DFT results

r2SCAN run on CrFe5Al6 (space group Cmmm) finished: volume per atom = 13.0 Å³/atom
r2SCAN with HSE06 band edges run on tribarium diarsenate (Ba3(AsO4)2) (space group R-3m), native arsenic interstitial (As_{i}) finished: emission bandwidth at room temperature for electron capture by a center of charge +3 = 0.88 eV
r2SCAN run on ordered Mg0.75Hg0.25Te (space group P-43m), +1.5% [001] uniaxial strain finished: strain-induced change in total energy = 0.562 meV per atom, uniaxial stress σ (positive in tension) = 0.358 GPa
r2SCAN+rVV10 run on Mg2CdTe3 (space group P42/mmc) finished: magnetic moment = 0.00 μ_B/atom